DFT results

DFT (r2SCAN) predicts that half-Heusler VFeSb has an ε″ (interband, 0.5 eV) of 72, an ε″ (interband, 0.75 eV) of 38, an ε″ (interband, 1 eV) of 18, an ε″ (interband, 1.25 eV) of 10, an ε″ (interband, 1.5 eV) of 11 and an ε″ (interband, 2 eV) of 14.
r2SCAN+rVV10 predicts that C4H8ClLiO2 in P2_12_12_1 has a rate of change of the band gap with pressure of 75.1 meV/GPa, a calculated bandgap volume deformation potential α_V of -1.00 eV, a calculated a_V (lowest direct gap) of -0.82 eV and a bulk modulus of 13.3 GPa.